DFT results

Formula & Symmetry & Theory & Result \\
\hline
ReIr3 & P63/mmc & MACE-MPA-0 (machine-learned potential) & cell volume V 115.0 Å³; number of atoms in the cell 8 \\
hexagonal GaNiMn & - & r²SCAN & cell volume V 77.82 Å³; number of formula units Z 2 \\
tetragonal MoHf2 & I4/mmm & GGA-PBEsol & cell volume V 114.7 Å³; number of atoms in the cell 6 \\
hexagonal BaLiP & P-6m2 & GGA-PBEsol & cell volume V 73.17 Å³; number of formula units Z 1 \\
trigonal Sn2ZrHf2S10 & P-3m1 & rev-vdW-DF2 & cell volume V 337.3 Å³; number of atoms in the cell 15 \\
Heusler AlCo2Nb & - & GGA-PBEsol & cell volume V (16 atoms) 204.4 Å³; volume per atom 12.77 Å³ \\
orthorhombic BeP2O5F2 & Pbcm & r2SCAN+rVV10 & cell volume V (Z = 4) 578.8 Å³ \\
rhombohedral Au3BaSi & R3m & PET-OMAD-S (machine-learned potential) & cell volume V (hexagonal axes, 15 atoms) 338.9 Å³; volume per atom 22.59 Å³ \\